Calculated properties

Task: estimate the DFT (PBEsol) result for ScAuSe₂ [P3m1].
Answer: unit-cell volume 91.69 Å³ and number of formula units Z 1

Task: estimate the r2SCAN+U result for Ti₆Zn₃Li₃O₁₆ [P2₁].
Answer: unit-cell volume (56 atoms) 589.7 Å³

Task: estimate the r2SCAN meta-GGA result for WSi₃C₄ [Amm2].
Answer: unit-cell volume (Z = 2) 177.9 Å³

Q: What does rVV10 give for Ca₂SCl₂ [P3̄m1]?
A: The unit-cell volume is 127.8 Å³ and the number of formula units Z is 1.

Task: estimate the r2SCAN meta-GGA result for CdSnAsSb [I212121].
Answer: unit-cell volume (Z = 4) 505.5 Å³ and volume per atom 31.59 Å³

Q: What does DFT (PBEsol) give for AcIF₂ [R3̄m]?
A: The unit-cell volume (hexagonal axes) is 572.9 Å³, the number of atoms in the cell is 24 and the volume per atom is 23.87 Å³.

Task: estimate the DFT (PBEsol) result for WIrO₄ [I4₁md].
Answer: unit-cell volume 264.2 Å³, number of formula units Z 4 and volume per atom 11.01 Å³

Task: estimate the DFT (PBE) result for TiNbO4 [Cmmm].
Answer: unit-cell volume 136.2 Å³, number of formula units Z 2 and volume per atom 11.35 Å³